First-principles data

hexagonal CdMg2BN3 (P63/mmc) | AM05 | lowest zone-centre optic mode frequency (negative when imaginary): 32.54 cm^-1